Computed values

## CaCu$_2$Si$_2$ in Fmmm
PBEsol results
mean linear thermal expansivity at 300 K: 12.68 ×10⁻⁶ K⁻¹
heat-capacity-weighted average of the mode Grüneisen parameters at 300 K: 1.619
constant-pressure heat capacity at 300 K: 115.95 J/(mol K)
298.15 K entropy: 140.00 J/(mol K)

## Co$_4$AuSn$_5$ in P4/mmm
PBEsol+DMFT results
electronic specific-heat coefficient γ: 40.10 mJ/(mol K²)

## Remeika phase Nd$_3$Co$_4$Sn$_{13}$ in Pm$\bar{3}$n
r2SCAN results
remark: 4f levels left out
energy above hull (E$_{hull}$): 38 meV atom⁻¹
D(E$_F$): 0.36 per eV per atom
γ$_{band}$: 17.0 mJ/(mol K²)
D$_{calc}$: 8.36 g/cm³
formation energy per atom including spin-orbit coupling: -0.280 eV per atom

## Ta$_6$RhIr$_5$ in Immm
r2SCAN results
energy above hull (E$_{hull}$): 12 meV atom⁻¹
E$_{coh}$ per atom: 8.03 eV per atom
D(E$_F$): 0.69 per eV per atom
γ$_{band}$: 19.7 mJ/(mol K²)
D$_{calc}$: 18.84 g/cm³
formation energy per atom including spin-orbit coupling: -0.634 eV per atom

## Rb$_5$Ce$_2$F$_{12}$ in C2/m
r2SCAN+U results
energy above hull (E$_{hull}$): 25 meV atom⁻¹
D(E$_F$): 0.57 per eV per atom
γ$_{band}$: 25.5 mJ/(mol K²)
D$_{calc}$: 4.04 g/cm³

## Mg$_7$Ag$_2$Zn$_2$ in Imm2
r2SCAN results
energy above hull (E$_{hull}$): 86 meV atom⁻¹
E$_{coh}$ per atom: 1.93 eV per atom
D(E$_F$): 0.34 per eV per atom
γ$_{band}$: 8.7 mJ/(mol K²)
D$_{calc}$: 3.92 g/cm³

## Ba3Fe2TiO9 in P63mc
r2SCAN+U results
S$_{vib}$(50 K): 21 J/(mol K)
S$_{vib}$(100 K): 84 J/(mol K)
S$_{vib}$(200 K): 218 J/(mol K)
S$_{vib}$(298 K): 330 J/(mol K)
S$_{vib}$(600 K): 564 J/(mol K)
S$_{vib}$(1000 K): 748 J/(mol K)

## titanium monosulphide (TiS) in P$\bar{6}$m2, (11$\bar{2}$0)-plane biaxial strain: +0.8%
PBEsol+DMFT results
electronic specific-heat coefficient γ: 0.862 mJ/(mol K²)

## KWO3 in Pm-3m
r2SCAN+rVV10, harmonic results
ω$_{upper}$/ω$_{lower}$ of the lowest phonon gap (r2SCAN, 1 if none): 1.13
r2SCAN ZPE: 66.4 meV atom⁻¹
harmonic vibrational entropy at 298 K from r2SCAN: 91.5 J/(mol K)

## ScMgZr$_2$ in P4mm
r2SCAN results
energy above hull (E$_{hull}$): 45 meV atom⁻¹
E$_{coh}$ per atom: 4.27 eV per atom
D(E$_F$): 1.11 per eV per atom
γ$_{band}$: 10.44 mJ/(mol K²)
D$_{calc}$: 4.48 g/cm³

## La$_2$NiAu$_3$Ge$_4$ in P$\bar{4}$m2
r2SCAN results
energy above hull (E$_{hull}$): 63 meV atom⁻¹
E$_{coh}$ per atom: 4.45 eV per atom
D(E$_F$): 0.45 per eV per atom
γ$_{band}$: 10.6 mJ/(mol K²)
D$_{calc}$: 10.01 g/cm³
formation energy per atom including spin-orbit coupling: -0.642 eV per atom

## Nb$_2$SiTe$_4$ in P2/m
r2SCAN+rVV10 results
energy above hull (E$_{hull}$): 48 meV atom⁻¹
E$_{coh}$ per atom: 4.57 eV per atom
D(E$_F$): 0.24 per eV per atom
γ$_{band}$: 3.99 mJ/(mol K²)
D$_{calc}$: 6.64 g/cm³
formation energy per atom including spin-orbit coupling: -0.512 eV per atom

## EuNp(PO4)2 in P-1
r2SCAN+U results
energy above hull (E$_{hull}$): 0.0 meV atom⁻¹
D(E$_F$): 0.81 per eV per atom
γ$_{band}$: 22.8 mJ/(mol K²)
D$_{calc}$: 6.57 g/cm³
DOS at E$_F$ with SOC: 0.82 per eV per atom

## Ba$_2$In in Pnma
r2SCAN results
energy above hull (E$_{hull}$): 10 meV atom⁻¹
E$_{coh}$ per atom: 2.59 eV per atom
D(E$_F$): 1.28 per eV per atom
γ$_{band}$: 9.03 mJ/(mol K²)
D$_{calc}$: 4.83 g/cm³

## MgTi5Pd6 in Immm
r2SCAN results
energy above hull (E$_{hull}$): 30 meV atom⁻¹
E$_{coh}$ per atom: 4.70 eV per atom
D(E$_F$): 0.77 per eV per atom
γ$_{band}$: 22.0 mJ/(mol K²)
D$_{calc}$: 8.05 g/cm³

## Co$_2$Pt$_2$Ni$_3$ in R$\bar{3}$m, -3.6% axial strain along [1$\bar{1}$00] at fixed cross-section
PBEsol+DMFT results
electronic specific-heat coefficient γ: 115.50 mJ/(mol K²)

## LaMnO3 in P63/mmc
r2SCAN+U results
energy above hull (E$_{hull}$): 109 meV atom⁻¹
D(E$_F$): 0.017 per eV per atom
γ$_{band}$: 0.20 mJ/(mol K²)
D$_{calc}$: 5.61 g/cm³
experiment: LaMnO3 (Pnma): density = 6600 kg/m³, or 6.6 g/cm³ (298 K, from lattice constants)

## Yb$_2$SnGe$_2$ in P4/mbm
r2SCAN results
energy above hull (E$_{hull}$): 0.0 meV atom⁻¹
E$_{coh}$ per atom: 3.72 eV per atom
D(E$_F$): 0.74 per eV per atom
γ$_{band}$: 8.75 mJ/(mol K²)
D$_{calc}$: 8.74 g/cm³
formation energy per atom including spin-orbit coupling: -0.712 eV per atom

## TbCo4B4 in P42/nmc
r2SCAN results
energy above hull (E$_{hull}$): 16 meV atom⁻¹
D(E$_F$): 0.38 per eV per atom
γ$_{band}$: 8.10 mJ/(mol K²)
D$_{calc}$: 8.40 g/cm³
non-4f contribution to the total magnetic moment: 0.00 μB per formula unit

## Hf$_2$TiWAl$_3$ in P6mm
r2SCAN, quasi-harmonic to first order, at constant pressure, with the electrons' part, if any results
C$_P$ (r²SCAN, T = 300 K): 161.7 J/(mol K)

## In$_2$SnBi in P4mm
r2SCAN+rVV10 results
energy above hull (E$_{hull}$): 122 meV atom⁻¹
E$_{coh}$ per atom: 2.72 eV per atom
D(E$_F$): 0.51 per eV per atom
γ$_{band}$: 4.84 mJ/(mol K²)
D$_{calc}$: 8.36 g/cm³
formation energy per atom including spin-orbit coupling: 0.098 eV per atom

## LaNiRhAsP in P4/nmm
r2SCAN results
energy above hull (E$_{hull}$): 86 meV atom⁻¹
E$_{coh}$ per atom: 5.13 eV per atom
D(E$_F$): 0.31 per eV per atom
γ$_{band}$: 3.65 mJ/(mol K²)
D$_{calc}$: 8.03 g/cm³

## VNi$_3$Se$_4$ in P$\bar{4}$2m
PBEsol+DMFT results
electronic specific-heat coefficient γ: 42.208 mJ/(mol K²)

## amorphous tin-germanium-silicon-sulfur (9 at.% Sn, 50 at.% Ge, 11 at.% Si and 30 at.% S)
r2SCAN+rVV10 results
remark: a learned potential made the glass
lattice vibrational entropy at 300 K: 3.90 k_B per atom
ZPVE: 37.7 meV atom⁻¹

## KNaTe in Pnma
r2SCAN+rVV10 results
S$_{vib}$(50 K): 21.6 J/(mol K)
S$_{vib}$(100 K): 55.8 J/(mol K)
S$_{vib}$(200 K): 101.7 J/(mol K)
S$_{vib}$(298 K): 130.5 J/(mol K)
S$_{vib}$(600 K): 182.1 J/(mol K)
S$_{vib}$(1000 K): 219.9 J/(mol K)

## Th$_2$Fe$_2$In in Cmmm, double counting: fixed, bands: r2scan, kelvin: 600
r2SCAN+DMFT at 600 K with a fixed double counting results
proportion of states on the magnetic ions at the poorer edge of the DMFT band gap, defined as 0 if the gap is absent or set by a broad band: 0.00 %
electronic heat capacity coefficient by DMFT: 33.5 mJ/(mol K²)

## Y$_5$BS$_4$ in I4/m
r2SCAN results
energy above hull (E$_{hull}$): 5 meV atom⁻¹
E$_{coh}$ per atom: 5.84 eV per atom
D(E$_F$): 0.27 per eV per atom
γ$_{band}$: 6.4 mJ/(mol K²)
D$_{calc}$: 4.62 g/cm³

## Pt$_2$CuSn in P4/mmm
r2SCAN results
energy above hull (E$_{hull}$): 60 meV atom⁻¹
E$_{coh}$ per atom: 4.97 eV per atom
D(E$_F$): 0.29 per eV per atom
γ$_{band}$: 2.72 mJ/(mol K²)
D$_{calc}$: 15.28 g/cm³
formation energy per atom including spin-orbit coupling: -0.309 eV per atom

## ordered Cs$_{0.5}$Li$_{0.5}$LaS$_2$ in Cmcm, element: Li
r2SCAN+rVV10, harmonic results
ω$_{upper}$/ω$_{lower}$ of the lowest phonon gap (r2SCAN, 1 if none): 1.08
r2SCAN ZPE: 33.7 meV atom⁻¹
harmonic vibrational entropy at 298 K from r2SCAN: 134.8 J/(mol K)
Li phonon band center from r2SCAN: 356 cm^-1
r²SCAN average force constant of lithium: 54 N/m
square root of the one-axis MSD of lithium atoms at 0 K calculated with the r²SCAN functional: 0.0868 Å

## Mg$_6$YSc$_3$Co$_4$ in Cm
PBEsol+DMFT results
electronic specific-heat coefficient γ: 30.80 mJ/(mol K²)

## Ti8Sb in I4/mmm
r2SCAN results
energy above hull (E$_{hull}$): 45 meV atom⁻¹
E$_{coh}$ per atom: 4.60 eV per atom
D(E$_F$): 1.11 per eV per atom
γ$_{band}$: 23.58 mJ/(mol K²)
D$_{calc}$: 5.29 g/cm³
formation energy per atom including spin-orbit coupling: -0.152 eV per atom

## Fe5Si3 in P63/mcm
r2SCAN results
energy above hull (E$_{hull}$): 6 meV atom⁻¹
E$_{coh}$ per atom: 4.91 eV per atom
D(E$_F$): 0.56 per eV per atom
γ$_{band}$: 10.48 mJ/(mol K²)
D$_{calc}$: 6.61 g/cm³
experiment: density = 6.46 g/cm³ (Mn5Si3 type)